Calculated properties

[r²SCAN with HSE06 band edges] Cu2HgSiTe2S2 (space group C2), N on Te's site, in the growth that favours it most: formation energy (charge 0, Fermi level at VBM) = 3.70 eV, formation energy (charge -1, Fermi level at VBM) = 3.72 eV
[MACE-MPA-0 (machine-learned potential)] HfNb2Mo3N6 (space group P312): minimum optical phonon frequency ω_min at the Γ point (imaginary modes negative) = 52.99 cm⁻¹
[GGA-PBEsol] VAl12 (001) surface (space group Im-3), thickness t = 3.8 Å: net spin moment = 0.2 μB per atom
[r²SCAN+rVV10] CH2BN (space group Pmm2): net spin moment = 0.0 μB per atom
[r²SCAN] Y2TiNbGe2 (space group P-4m2): DOS at the Fermi level = 0.49 per eV per atom
[r²SCAN+U] K3FeF6 (space group Fm-3m): electric field gradient Vzz at Fe = 0.00 ×10²¹ V/m², electric field gradient Vzz at F = 4.64 ×10²¹ V/m², EFG asymmetry (F) = 0.00
[r²SCAN] RhPt3B2 (space group Pm): ΔHf = -0.3 eV atom⁻¹
[r²SCAN] Zr5Fe2 (space group C2/c): C46 = 1.7 GPa
[r²SCAN+rVV10] CsRbVS3 (space group C2/m): heat capacity per unit mass at constant volume and 298 K = 0.373 kJ/(kg K)
[r²SCAN+rVV10] Sr2CuZn (space group R3m): monolayer strain on release from the crystal = 0.5 %, d_interlayer (bulk) = 7.87 angstrom, nearest atom-pair distance across the interlayer gap = 4.50 angstrom
[r²SCAN] AuScO2 (space group R-3m), 300 K: percentage ratio of third-order to harmonic forces under classical thermal sampling = 19, four-phonon percentage of the total scattering rate of heat-carrying phonons = 14, percent of lattice heat conduction due to interband phonon tunneling = 1
[r²SCAN] strontium peroxide (SrO2) (space group C2/c): rms vibrational amplitude of strontium along a single axis at T = 0 K = 0.040 angstrom, rms vibrational amplitude of oxygen along a single axis at T = 0 K = 0.063 angstrom
[r²SCAN] Zr3Co6Ga2 (space group Im-3m): electric field gradient Vzz at Zr = 1.69 ×10²¹ V/m², EFG asymmetry (Zr) = 0.00, Zr quadrupolar coupling magnitude = 7.20 MHz, highest nuclear quadrupole resonance frequency of zirconium = 2.16 MHz, electric field gradient Vzz at Co = -1.45 ×10²¹ V/m², EFG asymmetry (Co) = 0.15
[r²SCAN] Ta3Zn2N (space group P4132), (111) surface, ending in 3 Ta over 3 Zn: workfunction = 4.1 eV
[r²SCAN+U] CoNb2O6 (space group P42/mnm): net spin moment = 0.0 μB per atom
[GW (G0W0 from r²SCAN)] NbS4 (space group C2/c): computed direct gap Eg^dir = 1.94 eV, quasiparticle renormalization factor Z at the VBM = 0.74, quasiparticle residue at the bottom of the conduction band = 0.76, computed band gap including spin-orbit coupling = 1.86 eV, computed minimum vertical band gap in the presence of SOC = 1.93 eV
[r²SCAN] PdGa6 (space group Cmcm): nearest-neighbour Pd–Ga distance = 2.60 angstrom
[r²SCAN+U+rVV10] MoO(PO4) (space group P4/n), 300 K: lattice thermal conductivity (κl) along [100] = 13 W m-1 K-1, κL along b = 13 W m-1 K-1, c-axis lattice thermal conductivity = 5.8 W m-1 K-1
[r²SCAN+rVV10] amorphous Nb60Hf33Te7 oxide (remark: a learned potential made the glass): high-frequency dielectric constant = 4.53, ε(0) = 22.2
[r²SCAN+rVV10] La3BSe6 (space group Cmc21): electric field gradient Vzz at B = -0.19 ×10²¹ V/m², EFG asymmetry (B) = 0.05, B quadrupolar coupling magnitude = 0.187 MHz, highest nuclear quadrupole resonance frequency of boron = 0.093 MHz
[r²SCAN with HSE06 band edges] diphosphorus pentoxide (P2O5) (space group Fdd2), Cl at the O position, on the 16b lattice site at 0.08, 0.31, 0.02 (remark: further charges may be stable): ε(1+/1-) − Ev = 4.62 eV, Ec − ε(1+/1-) = 3.00 eV
[r²SCAN] NiAs-type BaO (space group P63/mmc): atomic volume = 21 Å³ per atom
[HSE] TlAmMo2O8 (space group P4/nnc): computed bandgap energy = 3.1 eV
[HSE] Ac2CuUS6 (space group C2/m): computed direct gap Eg^dir = 1.79 eV
[mBEEF] Na3Ag3Bi2 (space group R-3m) (remark: doubtful: the gap is so narrow that the bands may be inverted): CBM effective mass = 0.10 m_e
[r²SCAN with HSE06 band edges] crystalline Ti3ZrC4 on amorphous ZrO2 with 2 O/nm² between them (remark: a learned potential made the glass; doubtful): p-type Schottky barrier = 4.272 eV
[r²SCAN] Zr5TaC6 (space group C2/m): PDOS(EF) of zirconium 4d orbitals per eV per atom of Zr = 0.17, PDOS(EF) of tantalum 5d orbitals per eV per atom of Ta = 0.20, PDOS(EF) of carbon 2p orbitals per eV per atom of C = 0.16
[r²SCAN with HSE06 band edges] Ag2SnGeS4 (space group Pmn21), In at the Sn position: ZPL position for electron capture by a center of charge 0 = 1.25 eV, lattice relaxation energy for electron capture by the 0 charge state = 0.39 eV, mean phonon energy Eph for capture of an electron by the 0 charge state = 22 meV, lower bound on the Huang–Rhys factor S for electron capture in charge state 0 = 17.5, classical CC-diagram barrier to nonradiative electron trapping by a defect of charge 0 = 0.49 eV, free-to-bound emission peak (radiative electron capture, initial q = 0) = 0.87 eV
[r²SCAN] MgAg2Sb (space group I4/mmm): electric field gradient Vzz at Mg = -0.24 ×10²¹ V/m², EFG asymmetry (Mg) = 0.00, Mg quadrupolar coupling magnitude = 1.18 MHz, highest nuclear quadrupole resonance frequency of magnesium = 0.353 MHz, electric field gradient Vzz at Ag = 1.17 ×10²¹ V/m², EFG asymmetry (Ag) = 0.00
[r²SCAN+U] KGdCuO3 (space group C2/m): largest sphere-integrated spin magnetisation = 6.86 μ_B
[HSE] amorphous Si2N2O, Co on Si's site (remark: this method missed its lab check in oxides; a learned potential made the glass; only 3 of 6 sites gave a value): site-to-site standard deviation of the vertical transition level (-1 → 0) relative to the valence band maximum = 0.37 eV
[r²SCAN+U] Na2Ni3(PO4)2(OH)2 (space group C2/m): mean Na Bader volume = 9.2 Å³, mean Ni Bader volume = 8.5 Å³, mean H Bader volume = 1.5 Å³, mean P Bader volume = 2.9 Å³, mean O Bader volume = 14.1 Å³